formula & symmetry & functional & spin moment at the Ce site [μB] \\
\hline
NaCeP2Se6 & P21/c & HSE06+D3 & 0.99 \\
Ru2CeSi2 & I4/mmm & revPBE+D3 & 0.30 \\
Ce15B8N25 & R-3c & revPBE & 0.42 \\